Simulation summary

B2AsP [P3m1] by r²SCAN+rVV10 -> volume of the conventional unit cell (Z = 3) 151.2 Å³
KO3Br [R3m] by DFT (PBEsol) -> unit cell volume (hexagonal axes, Z = 3) 249.8 Å³, volume per atom 16.65 Å³
Mo2AlC MAX phase by DFT-LDA -> cell volume (8 atoms) 102.0 Å³, volume per atom 12.75 Å³
NaGe3P3 [Pmc21] by r²SCANh -> unit cell volume (14 atoms) 317.4 Å³, volume per atom 22.67 Å³